{"formula": "W3B2", "sg": "P4/mbm", "xc": "r2SCAN meta-GGA", "shear modulus [GPa]": 196, "Young's modulus [GPa]": 495}
{"formula": "K3BeF5", "sg": "I4/mcm", "xc": "r2SCAN meta-GGA", "shear modulus [GPa]": 20.5, "Young's modulus [GPa]": 51.7, "Poisson ratio": 0.26, "density [g/cm³]": 2.73, "hydrostatic bulk modulus [GPa]": 36.1, "universal anisotropy index": 0.28}
{"formula": "MgRh4ZnAl2", "sg": "P4/mmm", "xc": "r2SCAN meta-GGA", "shear modulus [GPa]": 103, "Young's modulus [GPa]": 262, "Poisson ratio": 0.27, "density [g/cm³]": 8.55, "hydrostatic bulk modulus [GPa]": 189, "universal anisotropy index": 0.02}
{"formula": "TiZn2Ge2O8", "sg": "Cmc21", "xc": "r2SCAN meta-GGA", "shear modulus [GPa]": 81.3, "Young's modulus [GPa]": 211}
{"formula": "ZrAsTe", "sg": "Immm", "xc": "r2SCAN meta-GGA", "shear modulus [GPa]": 45, "Young's modulus [GPa]": 112}
{"formula": "Ba4PtO6", "sg": "R-3c", "xc": "r2SCAN meta-GGA", "shear modulus [GPa]": 39.1, "Young's modulus [GPa]": 102, "Poisson ratio": 0.30, "density [g/cm³]": 7.25, "hydrostatic bulk modulus [GPa]": 85.7, "universal anisotropy index": 0.16}
{"formula": "AlAuV", "sg": "P4/nmm", "xc": "r2SCAN meta-GGA", "shear modulus [GPa]": 52.7, "Young's modulus [GPa]": 138, "Poisson ratio": 0.31, "density [g/cm³]": 9.92, "hydrostatic bulk modulus [GPa]": 119, "universal anisotropy index": 0.75}
{"formula": "CuBiTe2", "sg": "P3m1", "xc": "r2SCAN+rVV10", "shear modulus [GPa]": 22, "Young's modulus [GPa]": 59}
{"formula": "Al2Pd3NiLa2", "sg": "P3m1", "xc": "r2SCAN meta-GGA", "shear modulus [GPa]": 32.3, "Young's modulus [GPa]": 86.4, "Poisson ratio": 0.34, "density [g/cm³]": 7.26, "hydrostatic bulk modulus [GPa]": 86.4, "universal anisotropy index": 0.34}
{"formula": "Zn2V6C", "sg": "P-62m", "xc": "r2SCAN meta-GGA", "shear modulus [GPa]": 85.0, "Young's modulus [GPa]": 220, "Poisson ratio": 0.29, "density [g/cm³]": 6.64, "hydrostatic bulk modulus [GPa]": 177, "universal anisotropy index": 0.61}
{"formula": "BiMg2O6P", "sg": "Cmcm", "xc": "r2SCAN meta-GGA", "shear modulus [GPa]": 49.5, "Young's modulus [GPa]": 127, "Poisson ratio": 0.28, "density [g/cm³]": 5.19, "hydrostatic bulk modulus [GPa]": 93.4, "universal anisotropy index": 1.0}
{"formula": "Co8Mn3Si5", "sg": "Pm-3m", "xc": "r2SCAN meta-GGA", "shear modulus [GPa]": 128, "Young's modulus [GPa]": 325}